r²SCAN+rVV10 gives Pb4SnSeTe4 [R-3m] a conventional cell volume (hexagonal axes, Z = 3) of 977.1 Å³.

GFN1-xTB (tight binding) gives Al3BP4 [P-43m] a conventional cell volume (8 atoms) of 152.3 Å³.

r2SCAN meta-GGA predicts that Zr2WRu5B2 [P4/mbm] has a conventional cell volume (20 atoms) of 272.4 Å³.

r2SCAN meta-GGA gives MgB2GeO6 [R-3] a conventional cell volume (hexagonal axes, 30 atoms) of 260.9 Å³.

vdW-DF-cx predicts that Ta2Au2C [R-3m] has a conventional cell volume (hexagonal axes, 15 atoms) of 228.9 Å³.

MACE-MPA-0 (machine-learned potential) gives CoCrSi2 [P2_1] a conventional cell volume (Z = 2) of 92.61 Å³.

GFN1-xTB (tight binding) predicts that Si4Ge3C [P-43m] has a conventional cell volume (8 atoms) of 155.9 Å³.

r²SCAN+rVV10 predicts that Pt2TiSiS6 [C2/m] has a conventional cell volume of 827.6 Å³ and a number of formula units Z of 4.

MACE-MPA-0 (machine-learned potential) predicts that ZnSO4 [F-43m] has a conventional cell volume (Z = 4) of 493.6 Å³.

PET-MAD-S 1.6+D3(BJ) (machine-learned potential) gives HgZn3S3Se [R3m] a conventional cell volume (hexagonal axes, 24 atoms) of 516.2 Å³ and a volume per atom of 21.51 Å³.

HSE06+D3 gives CaCdIn(OH)S3 [R-3m] a conventional cell volume (hexagonal axes) of 845.3 Å³ and a number of atoms in the cell of 48.

PET-OMAD-S+D3(BJ) (machine-learned potential) predicts that BiSb3S6 [Cm] (remark: doubtful: it relaxed to a cell whose proportions differ from the given one's by over 8%) has a conventional cell volume (Z = 2) of 440.9 Å³ and a volume per atom of 22.05 Å³.